compound  theory  remark  Cahill-Watson-Pohl minimum thermal conductivity at T = 300 K [W/(m K)]  Cahill-Pohl minimum thermal conductivity at high temperature [W/(m K)]  longitudinal elastic wave speed [km s⁻¹]  shear wave velocity [km s⁻¹]
amorphous Al52Zr20Si19Mg9 oxide  r2SCAN+rVV10  a learned potential made the glass  1.2  1.5  6.70  3.70